Computed values

According to r2SCAN meta-GGA, intermetallic MgIr₅ in R32, rhombohedral has an interband ε2 (0.5 eV) of 153, an interband ε2 (0.75 eV) of 100, an interband ε2 (1 eV) of 65, an interband ε2 (1.25 eV) of 50, an interband ε2 (1.5 eV) of 48 and an interband ε2 (2 eV) of 34.